Simulation summary

1. La3SnO (lanthanum tin oxide) (C2/m): r2SCAN+rVV10 worst-axis ρ0λ 80.3 ×10⁻¹⁶ Ω m²
2. intermetallic MgAg2Al (P4/mmm): r2SCAN meta-GGA worst-axis ρ0λ 14.8 ×10⁻¹⁶ Ω m²
3. intermetallic Hf2CoZn (P4/mmm): r2SCAN meta-GGA worst-axis ρ0λ 19.7 ×10⁻¹⁶ Ω m²
4. YO (yttrium oxide) (R-3m): r2SCAN meta-GGA worst-axis ρ0λ 305 ×10⁻¹⁶ Ω m²
5. ZrCo6Ge6 (zirconium cobalt germanide) (P6/mmm): r2SCAN meta-GGA worst-axis ρ0λ 31.4 ×10⁻¹⁶ Ω m²
6. intermetallic Sc3Co2Ga4 (C2/m): r2SCAN meta-GGA worst-axis ρ0λ 46.5 ×10⁻¹⁶ Ω m²
7. intermetallic Sc2TiRu2 (Cmmm): r2SCAN meta-GGA worst-axis ρ0λ 20.6 ×10⁻¹⁶ Ω m²
8. intermetallic Cr2RuIr9 (P4/mmm): r2SCAN meta-GGA worst-axis ρ0λ 22.2 ×10⁻¹⁶ Ω m²
9. TiMoNi6 (Pmm2): r2SCAN meta-GGA worst-axis ρ0λ 22.8 ×10⁻¹⁶ Ω m²
10. VNi3Ga2 (P4/mmm): r2SCAN meta-GGA worst-axis ρ0λ 17.6 ×10⁻¹⁶ Ω m²
11. LaMg9Al3 (C2/m): r2SCAN meta-GGA worst-axis ρ0λ 26.6 ×10⁻¹⁶ Ω m²
12. intermetallic Mg6RhPt2 (P-3m1): r2SCAN meta-GGA worst-axis ρ0λ 14.0 ×10⁻¹⁶ Ω m²
13. CaSn2Te4 (Cmcm): r2SCAN+rVV10 worst-axis ρ0λ 821 ×10⁻¹⁶ Ω m²
14. intermetallic YCoRu (Imma): r2SCAN meta-GGA worst-axis ρ0λ 21.8 ×10⁻¹⁶ Ω m²
15. Y2Ir3PtSi4 (yttrium iridium platinum silicide) (P-4m2): r2SCAN meta-GGA worst-axis ρ0λ 49.7 ×10⁻¹⁶ Ω m²
16. Nb2V3Si (R-3m): r2SCAN meta-GGA worst-axis ρ0λ 11.6 ×10⁻¹⁶ Ω m²
17. intermetallic Mg5IrAg (P4/mmm): r2SCAN meta-GGA worst-axis ρ0λ 15.8 ×10⁻¹⁶ Ω m²
18. intermetallic MgPd (P4/mmm): r2SCAN meta-GGA worst-axis ρ0λ 13.8 ×10⁻¹⁶ Ω m²
19. Ni9ZnSi2 (nickel zinc silicide) (P4/mmm): r2SCAN meta-GGA worst-axis ρ0λ 20.1 ×10⁻¹⁶ Ω m², transport spin polarization Pt 5 %
20. intermetallic TiTa5Nb4 (C2/m): r2SCAN meta-GGA worst-axis ρ0λ 7.45 ×10⁻¹⁶ Ω m²
21. intermetallic TiPt6Cu3 (P21/m): r2SCAN meta-GGA worst-axis ρ0λ 19.6 ×10⁻¹⁶ Ω m²
22. intermetallic Y3Ag5 (P-62m): r2SCAN meta-GGA worst-axis ρ0λ 25.8 ×10⁻¹⁶ Ω m²
23. intermetallic Y2Pd5Cu5 (Pmmm): r2SCAN meta-GGA worst-axis ρ0λ 22.8 ×10⁻¹⁶ Ω m²
24. intermetallic CuAuIn2 (Amm2): r2SCAN meta-GGA worst-axis ρ0λ 10.8 ×10⁻¹⁶ Ω m²